Simulation summary

We ran r2SCAN on AmO6Ra2Yb in Fm-3m, no. 225 and found that its spontaneous magnetization is 0.071 T. We ran r²SCAN+rVV10 on Cr4MnTe8Zn in F-43m, no. 216 and found that its spontaneous magnetization is 0.53 T. When Co4Hf5Mn in P4/mmm, no. 123 is calculated with r2SCAN, the spontaneous magnetization is 0.24 T and the electron spin polarisation at εF is 62 %. When Ba2O6PaZn in Fm-3m, no. 225 is calculated with r2SCAN, the spontaneous magnetization is 0.076 T and the electron spin polarisation at εF is -46 %. When Fr2TaI6 in I4/mmm is calculated with r²SCAN+rVV10, the spontaneous magnetization is 0.030 T. We ran r2SCAN on Y2CoIrAl in Imm2 and found that its spontaneous magnetization is 0.12 T and its electron spin polarisation at εF is 13 %. When Ge7Ni16Sc6 in Fm-3m, no. 225 is calculated with r2SCAN, the spontaneous magnetization is 0.028 T and the electron spin polarisation at εF is 1 %. We ran r2SCAN on ordered Zr0.5Ti0.5Co in P4/mmm, no. 123 and found that its spontaneous magnetization is 0.38 T and its electron spin polarisation at εF is 59 %. When CaO12Pd3V4 in R-3, no. 148 is calculated with r²SCAN+U, the spontaneous magnetization is 0.23 T and the electron spin polarisation at εF is 89 %. We ran r²SCAN+rVV10 on C4H13N3NiO6V2 in P-1 and found that its spontaneous magnetization is 0.086 T. We ran r2SCAN on AcNpO6Y in P-31c, no. 163 and found that its spontaneous magnetization is 0.078 T. When Cl8CrInSn2 in P-1, no. 2 is calculated with r²SCAN+U+rVV10, the spontaneous magnetization is 0.11 T.